Simulation summary

r2SCAN with HSE06 band edges predicts that a zinc vacancy (VZn) in CdZnS2 [P-4m2] (remark: further charges may be stable) has a zero phonon line (electron capture at charge -1) of 1.38 eV, a relaxation energy (electron capture at charge -1) of 0.48 eV, a mean phonon energy (electron capture at charge -1) of 20 meV, a lower bound on the Huang Rhys factor (electron capture at charge -1) of 24.2, a classical barrier to nonradiative capture (electron capture at charge -1) of 0.42 eV and an emission peak if radiative (electron capture at charge -1) of 0.90 eV.
r2SCAN+rVV10 with HSE06 band edges gives arsenic incorporated on the sulfur sublattice (AsS) in zirconium trisulfide [Cmcm] (site 8g at 0.2 0.91 0.25) a zero phonon line (hole capture at charge -1) of 1.21 eV, a relaxation energy (hole capture at charge -1) of 0.21 eV, a mean phonon energy (hole capture at charge -1) of 30 meV, a lower bound on the Huang Rhys factor (hole capture at charge -1) of 7.0, a classical barrier to nonradiative capture (hole capture at charge -1) of 1.17 eV and an emission peak if radiative (hole capture at charge -1) of 1.00 eV.
r2SCAN+rVV10 with HSE06 band edges predicts that a Dy-on-In substitution in InAlTe3 [Cc] has a zero phonon line (hole capture at charge -2) of 1.12 eV, a relaxation energy (hole capture at charge -2) of 0.65 eV, a mean phonon energy (hole capture at charge -2) of 7 meV, a lower bound on the Huang Rhys factor (hole capture at charge -2) of 87.5, a classical barrier to nonradiative capture (hole capture at charge -2) of 0.09 eV and an emission peak if radiative (hole capture at charge -2) of 0.47 eV.
r2SCAN+rVV10 with HSE06 band edges gives S on I's site in Ac3Si2S8I [C2/c] a zero phonon line (electron capture at charge 0) of 2.91 eV and a mean phonon energy (electron capture at charge 0) of 21 meV.
r2SCAN with HSE06 band edges gives erbium incorporated on the strontium sublattice (ErSr) in Sr2MgH6 [P-3m1] (remark: further charges may be stable) a zero phonon line (hole capture at charge 0) of 3.06 eV, a relaxation energy (hole capture at charge 0) of 0.80 eV, a mean phonon energy (hole capture at charge 0) of 77 meV, a classical barrier to nonradiative capture (hole capture at charge 0) of 1.62 eV, an emission peak if radiative (hole capture at charge 0) of 2.27 eV and an emission width at 300 K (hole capture at charge 0) of 0.61 eV.
r2SCAN+rVV10 with HSE06 band edges predicts that a hydrogen vacancy (VH) in C15H10CdO6 [P2/c] (site 4g at 0.47 0.07 0.1) has a zero phonon line (electron capture at charge +1) of 3.13 eV, a relaxation energy (electron capture at charge +1) of 1.00 eV, a mean phonon energy (electron capture at charge +1) of 117 meV, a classical barrier to nonradiative capture (electron capture at charge +1) of 1.13 eV, an emission peak if radiative (electron capture at charge +1) of 2.12 eV and an emission width at 300 K (electron capture at charge +1) of 0.81 eV.
r2SCAN with HSE06 band edges gives an oxygen vacancy (VO) in okayamalite (Ca2SiB2O7) (site 8f at 0.08 0.18 0.81) (remark: further charges may be stable) a zero phonon line (hole capture at charge -1) of 6.18 eV, a relaxation energy (hole capture at charge -1) of 1.67 eV, a mean phonon energy (hole capture at charge -1) of 84 meV, a lower bound on the Huang Rhys factor (hole capture at charge -1) of 19.9, a classical barrier to nonradiative capture (hole capture at charge -1) of 3.06 eV and an emission peak if radiative (hole capture at charge -1) of 4.52 eV.
r2SCAN with HSE06 band edges predicts that the oxygen self-interstitial (O_i) in beryllia [P4_2/mnm] has a zero phonon line (hole capture at charge -1) of 4.61 eV, a relaxation energy (hole capture at charge -1) of 2.91 eV, a mean phonon energy (hole capture at charge -1) of 63 meV, a lower bound on the Huang Rhys factor (hole capture at charge -1) of 46.3, a classical barrier to nonradiative capture (hole capture at charge -1) of 0.25 eV and an emission peak if radiative (hole capture at charge -1) of 1.70 eV.
r2SCAN+rVV10 with HSE06 band edges gives the arsenic self-interstitial (As_i) in K2LiInAs2 [Cmce] a zero phonon line (hole capture at charge -1) of 0.83 eV, a relaxation energy (hole capture at charge -1) of 0.21 eV, a mean phonon energy (hole capture at charge -1) of 25 meV, a lower bound on the Huang Rhys factor (hole capture at charge -1) of 8.3, a classical barrier to nonradiative capture (hole capture at charge -1) of 0.45 eV and an emission peak if radiative (hole capture at charge -1) of 0.62 eV.
r2SCAN+rVV10 with HSE06 band edges predicts that the lead self-interstitial (Pb_i) in alpha-lead monoxide (remark: further charges may be stable) has a zero phonon line (hole capture at charge 0) of 1.34 eV, a relaxation energy (hole capture at charge 0) of 0.46 eV, a mean phonon energy (hole capture at charge 0) of 31 meV, a classical barrier to nonradiative capture (hole capture at charge 0) of 0.42 eV, an emission peak if radiative (hole capture at charge 0) of 0.88 eV and an emission width at 300 K (hole capture at charge 0) of 0.39 eV.
r2SCAN with HSE06 band edges predicts that interstitial copper (Cu_i) in calcium cyanamide [R-3m] (remark: further charges may be stable) has a zero phonon line (hole capture at charge -1) of 3.31 eV, a relaxation energy (hole capture at charge -1) of 1.01 eV, a mean phonon energy (hole capture at charge -1) of 90 meV, a lower bound on the Huang Rhys factor (hole capture at charge -1) of 11.3, a classical barrier to nonradiative capture (hole capture at charge -1) of 1.29 eV and an emission peak if radiative (hole capture at charge -1) of 2.29 eV.
r2SCAN+rVV10 with HSE06 band edges predicts that niobium incorporated on the hafnium sublattice (NbHf) in Tl2HfSe3 [P2_1/m] has a zero phonon line (hole capture at charge -1) of 0.64 eV, a relaxation energy (hole capture at charge -1) of 0.32 eV, a mean phonon energy (hole capture at charge -1) of 20 meV, a lower bound on the Huang Rhys factor (hole capture at charge -1) of 16.1, a classical barrier to nonradiative capture (hole capture at charge -1) of 0.08 eV and an emission peak if radiative (hole capture at charge -1) of 0.32 eV.
r2SCAN with HSE06 band edges gives chlorine incorporated on the oxygen sublattice (ClO) in cristobalite-type boron arsenate [I-4] a zero phonon line (hole capture at charge -1) of 4.03 eV, a relaxation energy (hole capture at charge -1) of 1.07 eV, a mean phonon energy (hole capture at charge -1) of 78 meV, a classical barrier to nonradiative capture (hole capture at charge -1) of 2.03 eV, an emission peak if radiative (hole capture at charge -1) of 2.95 eV and an emission width at 300 K (hole capture at charge -1) of 0.72 eV.
r2SCAN with HSE06 band edges predicts that an oxygen vacancy (VO) in Ga3AlO6 [R-3] (site 18f at 0.01 0.7 0.12) (remark: further charges may be stable) has a zero phonon line (hole capture at charge 0) of 3.26 eV, a relaxation energy (hole capture at charge 0) of 1.47 eV, a mean phonon energy (hole capture at charge 0) of 47 meV, a lower bound on the Huang Rhys factor (hole capture at charge 0) of 31.2, a classical barrier to nonradiative capture (hole capture at charge 0) of 0.55 eV and an emission peak if radiative (hole capture at charge 0) of 1.79 eV.
r2SCAN with HSE06 band edges predicts that Y on Ba's site in Ba2YTaO6 [I4/m] (remark: further charges may be stable) has a zero phonon line (hole capture at charge 0) of 4.66 eV, a relaxation energy (hole capture at charge 0) of 0.89 eV, a mean phonon energy (hole capture at charge 0) of 71 meV, a lower bound on the Huang Rhys factor (hole capture at charge 0) of 12.4, a classical barrier to nonradiative capture (hole capture at charge 0) of 4.01 eV and an emission peak if radiative (hole capture at charge 0) of 3.77 eV.
r2SCAN with HSE06 band edges predicts that a gallium vacancy (VGa) in BaCaGa4O8 [Imm2] has a zero phonon line (electron capture at charge +1) of 2.56 eV and a relaxation energy (electron capture at charge +1) of 2.91 eV.
r2SCAN with HSE06 band edges gives cobalt incorporated on the copper sublattice (CoCu) in Cu2InAlS4 [I-4] (site 2a at 0 0 0) (remark: further charges may be stable) a zero phonon line (hole capture at charge 0) of 1.26 eV, a relaxation energy (hole capture at charge 0) of 0.20 eV, a mean phonon energy (hole capture at charge 0) of 28 meV, a lower bound on the Huang Rhys factor (hole capture at charge 0) of 7.4, a classical barrier to nonradiative capture (hole capture at charge 0) of 1.36 eV and an emission peak if radiative (hole capture at charge 0) of 1.06 eV.
r2SCAN with HSE06 band edges gives Ba vacancy in BaSi4O9 [P321] (remark: further charges may be stable) a zero phonon line (electron capture at charge -1) of 4.43 eV, a relaxation energy (electron capture at charge -1) of 1.58 eV, a mean phonon energy (electron capture at charge -1) of 84 meV, a lower bound on the Huang Rhys factor (electron capture at charge -1) of 18.9, a classical barrier to nonradiative capture (electron capture at charge -1) of 1.28 eV and an emission peak if radiative (electron capture at charge -1) of 2.85 eV.
r2SCAN+rVV10 with HSE06 band edges predicts that promethium incorporated on the nickel sublattice (PmNi) in Cs2Ni3S4 [P6_3/mmc] has a zero phonon line (hole capture at charge 0) of 1.40 eV, a relaxation energy (hole capture at charge 0) of 0.36 eV, a mean phonon energy (hole capture at charge 0) of 28 meV, a lower bound on the Huang Rhys factor (hole capture at charge 0) of 12.7 and an emission peak if radiative (hole capture at charge 0) of 1.05 eV.
r2SCAN with HSE06 band edges predicts that interstitial Ge in Mg6GeO8 [Fm-3m] (remark: further charges may be stable) has a zero phonon line (hole capture at charge 0) of 5.12 eV, a relaxation energy (hole capture at charge 0) of 1.36 eV, a mean phonon energy (hole capture at charge 0) of 61 meV, a lower bound on the Huang Rhys factor (hole capture at charge 0) of 22.3 and an emission peak if radiative (hole capture at charge 0) of 3.76 eV.
r2SCAN with HSE06 band edges gives niobium incorporated on the tungsten sublattice (NbW) in TmAcWO6 [P312] a zero phonon line (electron capture at charge 0) of 3.60 eV, a relaxation energy (electron capture at charge 0) of 1.39 eV, a mean phonon energy (electron capture at charge 0) of 41 meV, a lower bound on the Huang Rhys factor (electron capture at charge 0) of 33.7, a classical barrier to nonradiative capture (electron capture at charge 0) of 0.88 eV and an emission peak if radiative (electron capture at charge 0) of 2.21 eV.
r2SCAN with HSE06 band edges predicts that interstitial molybdenum (Mo_i) in gallium(III) nitride (remark: further charges may be stable) has a zero phonon line (electron capture at charge +3) of 1.66 eV, a relaxation energy (electron capture at charge +3) of 0.59 eV, a mean phonon energy (electron capture at charge +3) of 62 meV, a lower bound on the Huang Rhys factor (electron capture at charge +3) of 9.6, a classical barrier to nonradiative capture (electron capture at charge +3) of 0.48 eV and an emission peak if radiative (electron capture at charge +3) of 1.06 eV.
r2SCAN+rVV10 with HSE06 band edges predicts that Te vacancy in Cd3Te2Se [Cc] (site 4a at 0.38 0.25 0.64) (remark: further charges may be stable) has a zero phonon line (electron capture at charge +1) of 1.10 eV and a mean phonon energy (electron capture at charge +1) of 10 meV.
r2SCAN with HSE06 band edges predicts that N on O's site in ScAlO3 perovskite [Pnma] (site 8d at 0.19 0.56 0.69) (remark: further charges may be stable) has a zero phonon line (electron capture at charge 0) of 4.35 eV, a relaxation energy (electron capture at charge 0) of 1.25 eV, a mean phonon energy (electron capture at charge 0) of 69 meV, a lower bound on the Huang Rhys factor (electron capture at charge 0) of 18.1 and an emission peak if radiative (electron capture at charge 0) of 3.10 eV.